formula & space group & case & method & remark & energy relative to the ferromagnetic start [meV per Fe atom] \\
\hline
Fe$_{2}$WNb$_{3}$ & P4/mmm & spins antiparallel between neighbouring (110) planes & DFT (LDA) & doubtful: it includes the strain energy of another functional's geometry & -8.52 \\